tetragonal NiRhPtAl [I-4m2, no. 119] by r2SCAN meta-GGA => Ni 3d electron count per atom (filled states) 8.7, occupied Ni 3d band center relative to the Fermi level -2.27 eV, Rh 4d electron count per atom (filled states) 8.5, occupied Rh 4d band center relative to the Fermi level -2.72 eV, Pt 5d electron count per atom (filled states) 9.0, occupied Pt 5d band center relative to the Fermi level -3.99 eV
monoclinic MgGa2TeO6 [C2/c, no. 15] by r2SCAN meta-GGA => Te 5p electron count per atom (filled states) 1.8, occupied Te 5p band center relative to the valence band maximum -4.92 eV, O 2p electron count per atom (filled states) 5.0, occupied O 2p band center relative to the valence band maximum -3.07 eV